Calculated properties

When the point defect Fe<sub>Cu</sub> in LiCu<sub>2</sub>Si (Fm-3m) (1-in-16 replacement) is calculated with r2SCAN+rVV10 (remark: doubtful), the net spin magnetization integrated over the cell is 2.503 μB.